Simulation summary

| crystal | symmetry | theory | remark | mean electron effective mass [m_e] |
|---|---|---|---|---|
| Np2BrF6 | C2/m | r2SCAN | - | 4.20 |
| Cl2 Sr2 Te1 | #164 | PBEsol | - | 0.50 |
| neodymium perchlorate (Nd(ClO4)3) | #176 | r2SCAN | - | 1.30 |
| Ag1 Cl1 Ra1 S1 | #129 | LDA | - | 0.22 |
| ordered FrGaSe0.5S1.5 | #1 | r2SCAN+rVV10 | - | 0.42 |
| C6H17BClN | #4 | r2SCAN+rVV10 | - | 1.10 |
| Fe4 Lu1 O7 Ra1 | #1 | r2SCAN+U | - | 32.00 |
| Br1 Cs4 H1 Te1 | #107 | r2SCAN+rVV10 | - | 0.44 |
| ordered Hf0.5Ti0.5O2 | #65 | r2SCAN | - | 1.20 |
| Ag1 Ca1 O4 Sb1 | #82 | vdW-DF-cx | doubtful: it relaxed to a cell whose proportions differ from the given one's by over 8% | 0.46 |
| La3 Nb1 O7 | #20 | r2SCAN | - | 1.40 |
| RbTl2ClF2 | P21/m | r2SCAN+rVV10 | - | 0.85 |
| C15H7Cl2N4O2 | #14 | HSE06+D3(BJ) | doubtful: the cell isn't fully relaxed | 1.53 |
| LaCm3O4Cl4 | #38 | r2SCAN | - | 1.80 |
| LiHfO(PO4) | C2/c | r2SCAN | - | 1.60 |
| Ni1 O4 Pb1 Pd1 | #74 | r2SCAN+U | - | 0.83 |